Calculated properties

[r2SCAN+rVV10] SnBiSbTe4 (R-3m, No. 166), nanosheet, 1 layer thick: cleavage energy = 0.30 J/m2
[r2SCAN] Mg2TiO4 (magnesium orthotitanate) (R-3, No. 148): density = 2.75 g/cm³, cohesive energy = 5.86 eV/atom; vs expt.: Mg2TiO4 (cubic, Fd-3m): density = 3520 kg/m³
[r2SCAN] CuFeVS4 (P-42c): lead of parallel spins over the best other order = -30 meV per magnetic atom
[r2SCAN] ZnMn3Te4 (I-42m, No. 121): density = 5.00 g/cm³, cohesive energy = 3.10 eV/atom
[HSE06] BaMnGe (P4/nmm, No. 129): calculated band gap = 0.00 eV
[r2SCAN] AgMg2InTe4 (P21/m, No. 11): density = 5.38 g/cm³, energy above competing phases = 135 meV/atom, cohesive energy = 2.80 eV/atom
[G0W0 from r2SCAN, before the exciton] NaCl-type rubidium hydride: calculated band gap by G0W0, before the exciton = 5.54 eV
[r2SCAN] Ca4Bi3Sb (Pm-3m, No. 221): volume = 34.0 Å³/atom